Computed values

At the r2SCAN+rVV10 level, monoclinic Ra6Se5S in C2/m shows an average volume of radium atoms by Bader partitioning of 33.3 Å³, an average volume of selenium atoms by Bader partitioning of 45.0 Å³ and an average volume of sulfur atoms by Bader partitioning of 40.6 Å³.